## Bi2Fr9Sb in Immm, #71
PBEsol results
cell volume V: 1219 Å³
number of formula units Z: 2

## BiSbTe2 in P3m1, #156
PBE+D3(BJ) results
cell volume V: 388.8 Å³
number of formula units Z: 3

## Nb13CuO33 in C2/m, #12
HSE06 results
cell volume V: 1321 Å³
number of formula units Z: 2

## TaMg2N3 in Cmc2_1, #36
r²SCAN results
cell volume V (Z = 4): 316.2 Å³
volume per atom: 13.18 Å³

## Hf3Ga4Te8 in R-3m, #166
HSE06 results
cell volume V (hexagonal axes, 45 atoms): 1308 Å³

## YBaCuCrO5 in P4mm
CHGNet 0.3.0 (machine-learned potential) results
cell volume V: 119.1 Å³
number of atoms in the cell: 9

## ordered Mg0.75Zn0.25O in C2/m, #12
MACE-MPA-0 (machine-learned potential) results
cell volume V: 156.1 Å³
number of atoms in the cell: 16

## Sn2VTiS8 in P2/m, #10
r²SCAN+D3(BJ) results
cell volume V (Z = 1): 250.0 Å³
volume per atom: 20.83 Å³

## FeAg2Br4 in Cmmm, #65
HISS results
cell volume V (Z = 2): 380.0 Å³

## SnHgAg2TeSe3 in Cm, #8
r²SCAN+rVV10 results
cell volume V: 461.6 Å³
number of atoms in the cell: 16
volume per atom: 28.85 Å³

## GaScBa2O4F2 in I4/mmm, #139
r²SCAN+rVV10 results
cell volume V: 270.6 Å³
number of formula units Z: 2

## CrCa2F6 in Cmmm, #65
PBE results
cell volume V: 510.8 Å³
number of atoms in the cell: 36
volume per atom: 14.19 Å³

## Al3AgCo2 in P4/mmm, #123
mBEEF results
cell volume V (Z = 1): 76.22 Å³

## In4PN3 in P-43m, #215
PBEsol results
cell volume V (Z = 1): 141.5 Å³

## cubic titania in Fm-3m, #225
PBEsol results
cell volume V: 108.7 Å³
number of atoms in the cell: 12

## CdZnSSe in P-6m2
optB88-vdW results
cell volume V: 216.3 Å³
number of formula units Z: 2

## CuPb2S3 in Immm, #71
MS-B86bl results
cell volume V (12 atoms): 279.9 Å³
volume per atom: 23.33 Å³

## Mg6ZnO7 in I4/mmm
r²SCAN results
cell volume V: 260.9 Å³
number of atoms in the cell: 28

## ZnMg3S4 in Cmmm, #65
r²SCAN results
cell volume V: 275.1 Å³
number of formula units Z: 2

## HfSSe in C2/m, #12
PBE+D3(BJ) results
cell volume V: 276.3 Å³
number of atoms in the cell: 12
volume per atom: 23.03 Å³

## hcp lanthanum metal in P6_3/mmc, #194
r²SCAN results
cell volume V (2 atoms): 75.84 Å³
volume per atom: 37.92 Å³

## Ti3CoLa3SrO12 in P1, #1
r²SCAN results
cell volume V (Z = 1): 243.2 Å³

## LaBaNO in R3m, #160
PBEsol results
cell volume V (hexagonal axes): 232.5 Å³
number of formula units Z: 3

## CoTiO3 in R-3
r²SCAN results
cell volume V (hexagonal axes): 305.7 Å³
number of atoms in the cell: 30

## ordered GaTe0.5S0.5 in Ima2, #46
PBE results
cell volume V (16 atoms): 423.1 Å³

## PbBaBr4 in P321, #150
r²SCAN+rVV10 results
cell volume V (Z = 3): 561.8 Å³
volume per atom: 31.21 Å³

## PdAsP in Cc
PET-OMat-S (machine-learned potential) results
cell volume V: 227.0 Å³
number of atoms in the cell: 12

## D024 HfPd3 in P63/mmc
LDA results
cell volume V (16 atoms): 241.1 Å³
volume per atom: 15.07 Å³

## Ag5Pt in P4/mmm, #123
EAM (force field) results
cell volume V: 98.62 Å³
number of formula units Z: 1
volume per atom: 16.44 Å³

## InB4Sb5 in Cm, #8
SevenNet-l3i5 (machine-learned potential) results
cell volume V (20 atoms): 419.0 Å³

## SrMgH4 in P4/mmm
PBE results
cell volume V: 75.32 Å³
number of atoms in the cell: 6
volume per atom: 12.55 Å³

## AlNiCoSi2 in P3m1, #156
r²SCAN results
cell volume V (Z = 1): 61.00 Å³